{"formula": "ordered In0.2Al0.8Sb", "sg": "I-4", "xc": "HSE06", "theoretical band gap [eV]": 1.74}
{"formula": "Bi5Ba4As2", "sg": "P2/m", "xc": "r2SCAN+rVV10", "mean Bader basin volume (Ba) [Å³]": 29.2, "mean Bader basin volume (Bi) [Å³]": 41.7, "mean Bader basin volume (As) [Å³]": 31.1}
{"formula": "NpMnTlCl6", "sg": "P-31c", "xc": "r2SCAN+U+rVV10", "nearest neighbours (Mn–Cl) [Å]": 2.55, "nearest neighbours (Np–Cl) [Å]": 2.74, "nearest neighbours (Tl–Cl) [Å]": 3.15}
{"formula": "In2MgSc2", "sg": "P4/mbm", "xc": "r²SCAN", "interband ε2 (3 eV)": 8.4, "interband ε2 (5 eV)": 10}
{"formula": "ordered Sn0.125Si0.875", "sg": "Amm2", "case": "+0.75% strain applied along the [001] axis", "xc": "r²SCAN", "lowest optical phonon at the zone centre (negative if imaginary) [cm⁻¹]": 67.75, "mean lattice thermal conductivity at 300 K [W/(m K)]": 50.11, "mean lattice thermal conductivity at 300 K with a single isotope of each element [W/(m K)]": 55.63}
{"formula": "TcNa2Cl2F4", "sg": "C2/m", "xc": "r²SCAN", "nearest neighbours (Tc–F) [Å]": 1.95, "nearest neighbours (Na–F) [Å]": 2.30, "nearest neighbours (Tc–Cl) [Å]": 2.36}
{"formula": "Al2Ir3Fe", "sg": "P4/mmm", "xc": "r²SCAN", "colour CIELAB (L*)": 74, "colour CIELAB (a*)": 0.00, "colour CIELAB (b*)": -3, "colour CIELAB (C*)": 3}
{"formula": "Co3SrAs2", "sg": "P-1", "xc": "r²SCAN", "net magnetic moment [μB per atom]": 0.00}
{"formula": "GdRb2F5", "sg": "Pnma", "xc": "r²SCAN", "formation energy [eV per atom]": -3.70}
{"formula": "SrTa4S8", "sg": "P-1", "xc": "r2SCAN+rVV10", "shear modulus [GPa]": 39.7, "Young's modulus [GPa]": 98.8, "Poisson ratio": 0.25, "density [g/cm³]": 6.79, "hydrostatic bulk modulus [GPa]": 56.7, "universal anisotropy index": 2.5}
{"formula": "P-6m2 NbN(10-12) on P-42m AgIn5Se8(001), fit 2", "xc": "r2SCAN+rVV10", "shortest distance across [Å]": 2.55, "interface dipole [eV]": -1.73}
{"formula": "(110) Bi3Ba6O surface", "sg": "Cmc21", "case": "terminated by Ba over Bi and Ba", "xc": "r2SCAN+rVV10", "surface energy [J/m²]": 0.45}
{"formula": "IrCuSiS4", "sg": "Imma", "case": "600 K", "xc": "r²SCAN", "lattice thermal conductivity [W/(m K)]": 7.8, "isotopically pure lattice thermal conductivity [W/(m K)]": 7.8, "lattice thermal conductivity in 100 nm grains [W/(m K)]": 4.3, "lattice thermal diffusivity [mm²/s]": 3.3, "isochoric heat capacity [MJ/(m³ K)]": 2.39, "heat capacity weighted anharmonic linewidth percent of frequency": 2.6}
{"formula": "(111) Cs3SbS3 surface", "sg": "P213", "xc": "r2SCAN+rVV10", "surface energy [J/m²]": 0.29}
{"formula": "Y2CoS2O14Te2", "sg": "P-1", "case": "300 K", "xc": "r2SCAN+U", "frequency below which heat is carried in 100 nm grains (50%) [cm-1]": 47, "frequency below which heat is carried in 100 nm grains (90%) [cm-1]": 238}
{"formula": "Ni2H", "sg": "P-3m1", "xc": "r²SCAN", "elastic constant (C11) [GPa]": 332, "elastic constant (C12) [GPa]": 168, "elastic constant (C13) [GPa]": 139, "elastic constant (C33) [GPa]": 352, "elastic constant (C44) [GPa]": 74.0, "elastic constant (C14) [GPa]": -13.9}